Computed values

- half-Heusler YAuSn (F-43m): r2SCAN volume of the unit cell (12 atoms) 300.5 Å³
- In4Al2N5Sb (Cm): PET-MAD-S 1.6 (machine-learned potential) unit cell volume 407.7 Å³, number of formula units Z 2, volume per atom 16.99 Å³